DFT results

Calculations on ZrRuAs (space group P-62m) with r2SCAN+rVV10 yield a magnetic moment of 0.00 μB per formula unit.